tetragonal MgH₂ by revPBE → cell volume (6 atoms) 63.12 Å³
ScGaV₂O₈ [#2] by r2SCAN meta-GGA → volume of the unit cell 245.2 Å³, number of atoms in the cell 24
GeAs₂S₂Te₂ [#25] by PET-OMat-S (machine-learned potential) → unit cell volume (14 atoms) 363.5 Å³, volume per atom 25.97 Å³
CHCl3 [Pnma] by r²SCAN+rVV10 → unit-cell volume (20 atoms) 387.2 Å³